Calculated properties

Ti3B3N (space group Cmcm, no. 63) (compare: mixture) was studied in DFT (LDA), where its DFT-LDA atomic volume equals 9.03 A^3/atom and its E_f (LDA) equals -1.371 eV/atom. W4HfC5 (space group R3m, no. 160) (compare: mixture) was studied in DFT (LDA), where its DFT-LDA atomic volume equals 10.47 A^3/atom and its E_f (LDA) equals -0.319 eV/atom.